Simulation summary

cesium mercury manganese chloride Cs3Hg2MnCl9 (space group R-3m) / r2SCAN+U+rVV10 / Curie-Weiss temperature θCW: -2.6 K